{"formula": "breyite (CaSiO₃)", "xc": "r²SCAN", "elastic constant C24 [GPa]": -2.2, "elastic constant C25 [GPa]": 2.7, "elastic constant C26 [GPa]": -12.7, "elastic constant C34 [GPa]": -14.2, "elastic constant C35 [GPa]": 15.9, "elastic constant C36 [GPa]": -4.9}
{"formula": "TiIrCoIn", "sg": "F4̄3m, No. 216", "xc": "r²SCAN", "remark": "without LO-TO splitting", "maximum zone-center phonon frequency (no LO-TO splitting) [cm-1]": 223}
{"formula": "In7Bi3As2Sb2", "sg": "R3m", "xc": "PET-MAD-S 1.6 (machine-learned potential)", "heat of formation [eV atom⁻¹]": -0.18}
{"formula": "Ba2BiVO6", "sg": "Cmc21", "case": "holes", "xc": "HSE06 with spin–orbit coupling", "thermoelectric power at 900 K and a carrier density of 1e+18 cm⁻³ [μV/K]": 763, "thermoelectric power at 900 K and a carrier density of 1e+19 cm⁻³ [μV/K]": 564, "thermoelectric power at 900 K and a carrier density of 1e+20 cm⁻³ [μV/K]": 365, "thermoelectric power at 900 K and a carrier density of 1e+21 cm⁻³ [μV/K]": 159}